{"formula": "CuPt-ordered Ga2AsSb", "xc": "PET-OMAD-S (machine-learned potential)", "unit cell volume (hexagonal axes) [Å³]": 307.0, "number of formula units Z": 3}
{"formula": "Al3Ag", "sg": "Pmmn", "xc": "EAM (force field)", "volume of the unit cell [Å³]": 133.3, "number of atoms in the cell": 8}